Calculated properties

We ran PBEsol on orthorhombic KLi2P (Pmmn) (temperature: 300) and found that its lattice thermal conductivity along c at 300 K by the Boltzmann equation in PBEsol is 1.54 W/(m K).